DFT results

Task: estimate the PBEsol+DMFT result for TbRu4Au intermetallic (F-43m).
Answer: electronic heat capacity coefficient γ 41.820 mJ/(mol K²)